{"formula": "monoclinic GdI6Rb3", "sg": "C2, No. 5", "xc": "r²SCAN+rVV10", "absolute local spin moment on Gd including SOC [Bohr magnetons]": 6.98, "total spin magnetic moment with spin-orbit coupling [μB per formula unit]": 6.98}
{"formula": "orthorhombic C6H4Ag2N8", "sg": "Pna2_1, No. 33", "case": "O_N defect, 4a site at x = 0.15, y = 0.28, z = 0.47, in equilibrium with the competing phases the host would decompose into", "xc": "r²SCAN+rVV10 with HSE06 band edges", "ΔE_f(q = 0) with the Fermi energy at the VBM [eV]": 0.93, "ΔE_f(q = -1) with the Fermi energy at the VBM [eV]": 2.77}